- spinel CdY2S4 (space group Fd-3m): r2SCAN meta-GGA r2SCAN-calculated gap in the absence of spin-orbit effects 1.56 eV